Calculated properties

Compound  Symmetry  Case  Method  Remark  Result
ordered Mg₀.₅Cd₀.₅SnAs₂  I4̄  absolute temperature 300 K  r2SCAN+rVV10  -  lattice thermal conductivity (a) 7.6 W/(m K); lattice thermal conductivity (b) 7.6 W/(m K); lattice thermal conductivity (c) 7.3 W/(m K)
Ba₃Si₂As₄  C2/c  -  r2SCAN+rVV10  -  rms displacement along one axis at 0 K (Ba) 0.042 Å; rms displacement along one axis at 0 K (Si) 0.050 Å; rms displacement along one axis at 0 K (As) 0.045 Å
BaGe(SO4)2  R-3m  -  r2SCAN shifted to the HSE06 gap  -  onset of direct absorption at 1 per μm 5.42 eV; calculated onset above band gap 0.20 eV; onset of direct absorption at 10 per μm 5.42 eV; direct absorption at 589 nm 0.00 per μm; efficiency of an ideal solar cell 0.5 μm thick by direct absorption 0.0 %
CeAsSb  P4/nmm  -  PBEsol+SOC  doubtful: the average over energy may be far from the value at the Fermi level itself, and can even change the other way  density of states within about 0.4 eV of the Fermi level 1.604 states/eV per atom
Ba₂MnPd₃As₄  P4̄m2  -  r²SCAN  -  magnetic moment 0.0 μB per atom
CaAuAl  P6̄2m  -  r²SCAN  -  field gradient Vzz (Ca) -1.07 ×10²¹ V/m²; field gradient's asymmetry (Ca) 0.45; quadrupole coupling size (Ca) 1.05 MHz; highest NQR line (Ca) 0.221 MHz; field gradient Vzz (Al) -0.55 ×10²¹ V/m²
Mg₁₄AlCrO₁₆  Pmmm  -  r2SCAN+U  -  field gradient Vzz (Al) -4.81 ×10²¹ V/m²; field gradient's asymmetry (Al) 0.43; quadrupole coupling size (Al) 17.1 MHz; highest NQR line (Al) 4.95 MHz; field gradient Vzz (Cr) 7.83 ×10²¹ V/m²; field gradient's asymmetry (Cr) 0.45
La2MgFeO6  C2/m  -  HSE  -  sizes of the largest moments within atomic spheres (Fe) 3.29 μB; sizes of the largest moments within atomic spheres (O) 0.12 μB
Ba₄PI₅  P1̄  -  r²SCAN  -  lattice constant a 4.926 Å; lattice constant b 9.597 Å; lattice constant c 11.01 Å
Tl₄PbU₃O₁₂  Im3̄m  -  r²SCAN  -  electrons per atom (filled shells, Pb 6p) 0.9; band centre from the valence band top (filled shells, Pb 6p) -3.80 eV; electrons per atom (filled shells, U 6d) 1.8; band centre from the valence band top (filled shells, U 6d) -3.78 eV; electrons per atom (filled shells, U 5f) 2.5; band centre from the valence band top (filled shells, U 5f) -2.16 eV
Na₆Pb₃P₄S₁₆  R3m  -  r²SCAN  -  rms displacement along one axis at 298 K (Na) 0.203 Å; rms displacement along one axis at 298 K (Pb) 0.144 Å; rms displacement along one axis at 298 K (P) 0.114 Å; rms displacement along one axis at 298 K (S) 0.135 Å
anhydrous guanine (C₅H₅N₅O)  -  -  r2SCAN+rVV10  -  electron mass (along b) 2.9 m_e; electron mass (at 23° from a) 3.0 m_e; electron mass (at 18° from [101]) 4.2 m_e
HgZn₅S₅Se  P3m1  Cl_S defect (site 5 of 5), 1/20 substitution  GGA-PBEsol  doubtful  substitution energy 1.2 eV
Ac₆SbO₁₂  R3̄  -  r²SCAN  -  Curie temperature 66 K; mean field temperature 91 K; Curie Weiss temperature 91 K; magnon bandwidth 577 meV
CaFeSi  P4/nmm  -  r²SCAN  -  interband ε2 (3 eV) 10; interband ε2 (5 eV) 6.2
FeAsP  Pmn2₁  -  r²SCAN  -  elastic constant (C44) 184 GPa; elastic constant (C55) 99.3 GPa; elastic constant (C66) 177 GPa
NaAg₂(HF₂)F₂  Fmm2  -  r2SCAN + spin-orbit coupling  -  valence spin splitting 0.00 meV; conduction spin splitting 0.00 meV
La₂Mg₁₅Zn₂  R3̄m  -  r²SCAN  -  electrons outside the atoms per formula unit 13.28
Na₂Zn₃SnAs₄  Cm  -  HSE  -  calculated band gap 0.3 eV
Sn₂O₃  C2/m  holes  r2SCAN + spin-orbit coupling  -  highest power factor over relaxation time (300 K) 19 ×10¹⁰ W/(m K² s); highest power factor over relaxation time (600 K) 37 ×10¹⁰ W/(m K² s); highest power factor over relaxation time (900 K) 48 ×10¹⁰ W/(m K² s)
LaYSiO₄Te  Pbcm  -  HSE  -  calculated band gap 3.0 eV
ZrO₂(111) (Fm3̄m)/Cu₂O(111) (Pn3̄m) interface  -  -  r2SCAN+rVV10  -  work of separation 1.30 J/m²; shortest distance across 1.92 Å; interface dipole 0.0614 eV
ordered Rb₀.₇₅K₀.₂₅TlCl₂  R3̄m  -  r2SCAN+rVV10  -  energy above hull 26 meV/atom; cohesive energy 3.18 eV/atom; density 4.38 g/cm³; formation energy with spin-orbit coupling -1.678 eV/atom
SrLaAsSe  R3m  As vacancy, in the growth that favours it most  r2SCAN+rVV10 with HSE06 band edges  further charges may be stable  formation energy with Fermi level in mid gap -0.36 eV